Calculated properties

Calculations on orthorhombic MgNi$_2$H$_3$ in No. 64 with DFT (r2SCAN) yield a wavelength (dip in reflectance) of 610 nm and a reflectance (dip in reflectance) of 25 %. Calculations on orthorhombic LaYRu$_2$Zn in No. 44 with DFT (r2SCAN) yield a wavelength (dip in reflectance) of 570 nm and a reflectance (dip in reflectance) of 51 %. With DFT (r2SCAN), we obtain for cubic TaNbMoMn in No. 216 a wavelength (dip in reflectance) of 650 nm and a reflectance (dip in reflectance) of 54 %. Calculations on orthorhombic BaCa$_5$Mg$_6$ in No. 65 with DFT (r2SCAN) yield a wavelength (dip in reflectance) of 410 nm and a reflectance (dip in reflectance) of 54 %. Calculations on monoclinic Sc$_2$SnGe in No. 11 with DFT (r2SCAN) yield a wavelength (dip in reflectance) of 520 nm and a reflectance (dip in reflectance) of 42 %. With DFT (r2SCAN), we obtain for orthorhombic MgAuGa in No. 62 a wavelength (dip in reflectance) of 570 nm and a reflectance (dip in reflectance) of 53 %. Calculations on trigonal ScZr$_2$N$_3$ in No. 164 with DFT (r2SCAN) yield a wavelength (dip in reflectance) of 410 nm and a reflectance (dip in reflectance) of 9 %. With DFT (r2SCAN), we obtain for tetragonal ScAg$_2$In$_4$ in No. 123 a wavelength (dip in reflectance) of 480 nm and a reflectance (dip in reflectance) of 58 %. With DFT (r2SCAN), we obtain for orthorhombic BaSrPdSi$_3$ in No. 69 a wavelength (dip in reflectance) of 500 nm and a reflectance (dip in reflectance) of 32 %. With DFT (r2SCAN), we obtain for tetragonal La$_4$Si$_2$Sb in No. 122 a wavelength (dip in reflectance) of 580 nm and a reflectance (dip in reflectance) of 40 %. Calculations on hexagonal Sc$_3$Ni$_2$IrAl$_3$ in No. 189 with DFT (r2SCAN) yield a wavelength (dip in reflectance) of 440 nm and a reflectance (dip in reflectance) of 46 %. Calculations on tetragonal Y$_2$Cu$_2$Sn in No. 127 with DFT (r2SCAN) yield a wavelength (dip in reflectance) of 440 nm and a reflectance (dip in reflectance) of 47 %. With DFT (r2SCAN), we obtain for Sc3Zn3C in Fd-3m a wavelength (dip in reflectance) of 410 nm and a reflectance (dip in reflectance) of 42 %. With DFT (r2SCAN), we obtain for tetragonal V$_3$Ru$_2$Rh in No. 123 a wavelength (dip in reflectance) of 500 nm and a reflectance (dip in reflectance) of 54 %. Calculations on RuRh2Pt in P4/mmm with DFT (r2SCAN) yield a wavelength (dip in reflectance) of 410 nm and a reflectance (dip in reflectance) of 74 %. Calculations on orthorhombic NbPdPt in No. 63 with DFT (r2SCAN) yield a wavelength (dip in reflectance) of 460 nm and a reflectance (dip in reflectance) of 52 %.